DFT results

According to r2SCAN+rVV10, SnGe₃Cl₈ in P1 has an E_hull of 80 meV per atom, an E_coh per atom of 3.13 eV/atom, a ρ_calc of 2.67 g cm⁻³ and a formation enthalpy with spin-orbit coupling of -0.943 eV/atom.